PBEsol predicts that FeSi-type CoSi has a unit cell volume (Z = 4) of 84.39 Å³.

GAM predicts that CuCrSnSe<sub>4</sub> (#74) has a unit cell volume (28 atoms) of 681.2 Å³.

PBEsol predicts that Ag<sub>2</sub>PbCdCl<sub>6</sub> (#146) has a unit cell volume (hexagonal axes) of 749.2 Å³ and a number of atoms in the cell of 30.

PBEsol gives In<sub>2</sub>CdF<sub>4</sub> (#139) a unit cell volume (Z = 2) of 258.2 Å³ and a volume per atom of 18.44 Å³.

r²SCAN predicts that MgNi<sub>2</sub>Al (#123) has a unit cell volume (Z = 1) of 50.92 Å³.

LDA gives MgAl2GeN4 (Pm) a unit cell volume of 87.48 Å³ and a number of atoms in the cell of 8.

r²SCAN+rVV10 gives TaNbN<sub>2</sub> (#38) (remark: doubtful: the pseudopotential, basis or grid may have caused an error) a unit cell volume of 257.6 Å³, a number of formula units Z of 6 and a volume per atom of 10.73 Å³.

r²SCAN gives Zr<sub>3</sub>MoN<sub>5</sub> (#193) a unit cell volume of 201.2 Å³, a number of atoms in the cell of 18 and a volume per atom of 11.18 Å³.